DFT results

P42/mnm MoO2(101) on Cm B4C(010) was studied in r2SCAN+rVV10, where its shortest distance across the interface equals 1.38 Å and its interface dipole potential step ΔV equals -0.99 eV.
Within r²SCAN, Bi4Ti3O12 (C2/m) is found to have a first-order pressure coefficient of the electronic gap of 26.0 meV/GPa, a calculated derivative of the band gap with respect to ln V of -2.08 eV, a calculated volume deformation potential of the minimum direct band gap of -2.38 eV and an inverse volume compressibility of 79.9 GPa.